First-principles data

HSE06 run on CaAgAl4Ge2 (R-3m) finished: conventional cell volume (hexagonal axes) = 492.1 Å³, number of formula units Z = 3
MACE-MPA-0 (machine-learned potential) run on spinel CdIn2S4 finished: conventional cell volume = 1326 Å³, number of formula units Z = 8
r2SCAN run on BaLaMg2Ni (P4/mmm) finished: conventional cell volume (Z = 1) = 146.2 Å³
HSE06 run on AgZn3InS5 (P1) finished: conventional cell volume (20 atoms) = 435.4 Å³
BEEF-vdW run on GeSe (R-3m) (remark: doubtful: it relaxed to a cell whose proportions differ from the given one's by over 8%) finished: conventional cell volume (hexagonal axes) = 329.7 Å³, number of formula units Z = 6
MACE-MPA-0 (machine-learned potential) run on CoGe4 (Ccce) (remark: doubtful) finished: conventional cell volume = 338.5 Å³, number of formula units Z = 4
rev-vdW-DF2 run on PtTeClF (P-1) finished: conventional cell volume (8 atoms) = 166.3 Å³
PBE run on Th2Au (I4/mcm) finished: conventional cell volume = 337.1 Å³, number of atoms in the cell = 12, volume per atom = 28.09 Å³
r2SCAN run on LiMn2TeO6 (Pnn2) finished: conventional cell volume (Z = 2) = 220.4 Å³
r2SCAN run on SmCd3 (P6_3/mmc) finished: conventional cell volume = 191.7 Å³, number of formula units Z = 2, volume per atom = 23.96 Å³
PET-OMat-S (machine-learned potential) run on HfZr2TiSi4 (Pmm2) finished: conventional cell volume = 138.8 Å³, number of atoms in the cell = 8
r2SCAN+D3(BJ) run on Ga7PAs6 (R3) finished: conventional cell volume (hexagonal axes) = 925.7 Å³, number of formula units Z = 3
EAM (force field) run on hcp Cu finished: conventional cell volume = 23.56 Å³, number of atoms in the cell = 2
HSE06 run on In4AlP4Sb (Imm2) finished: conventional cell volume (20 atoms) = 523.3 Å³, volume per atom = 26.16 Å³
LDA run on Ir3Pt2Ni (C2/m) finished: conventional cell volume = 163.4 Å³, number of atoms in the cell = 12
SevenNet-0 (machine-learned potential) run on Pd4Ni4Pt (I4/mmm) finished: conventional cell volume (18 atoms) = 244.2 Å³, volume per atom = 13.57 Å³
r2SCAN run on Ca2RuZn3 (R-3m) finished: conventional cell volume (hexagonal axes, 18 atoms) = 334.4 Å³
PBE run on BaCd2P2 (P-3m1) finished: conventional cell volume (5 atoms) = 130.4 Å³, volume per atom = 26.08 Å³
PBEsol run on Ti3WSi4 (Pmmm) finished: conventional cell volume (8 atoms) = 113.5 Å³
r2SCAN+rVV10 run on Na2Nb3Tc3Te6 (P3_1) finished: conventional cell volume = 1034 Å³, number of formula units Z = 3, volume per atom = 24.62 Å³
EAM (force field) run on Ti2MoNi (P4/mmm) finished: conventional cell volume = 62.00 Å³, number of formula units Z = 1
r2SCAN+U run on CuMnVO6 (P2_1/m) finished: conventional cell volume = 213.8 Å³, number of atoms in the cell = 18, volume per atom = 11.88 Å³
r2SCAN run on La4Cu (C2/m) finished: conventional cell volume = 654.6 Å³, number of formula units Z = 4
r2SCAN run on Mo5CuAl2 (P-4m2) finished: conventional cell volume = 119.7 Å³, number of formula units Z = 1, volume per atom = 14.96 Å³
r2SCAN run on RuBi2 (C2/m) finished: conventional cell volume (Z = 4) = 312.4 Å³, volume per atom = 26.04 Å³
SevenNet-l3i5 (machine-learned potential) run on InBPSb (Pmm2) finished: conventional cell volume (Z = 1) = 83.54 Å³
r2SCAN run on BaPu2F8 (P-1) finished: conventional cell volume = 169.9 Å³, number of atoms in the cell = 11
r2SCAN run on Ti3TaN2 (Imm2) finished: conventional cell volume (Z = 2) = 153.3 Å³, volume per atom = 12.78 Å³
r2SCAN+rVV10 run on Ca2Ag3Au (R-3m) finished: conventional cell volume (hexagonal axes, Z = 3) = 384.6 Å³
r2SCAN run on Na2LiTlCl6 (Fm-3m) finished: conventional cell volume (40 atoms) = 1038 Å³
Stillinger-Weber (force field) run on Zn5S2Te3 (R3m) finished: conventional cell volume (hexagonal axes, 30 atoms) = 750.1 Å³
r2SCAN+SOC run on Tl2Ga2AlN5 (R3m) finished: conventional cell volume (hexagonal axes) = 401.1 Å³, number of atoms in the cell = 30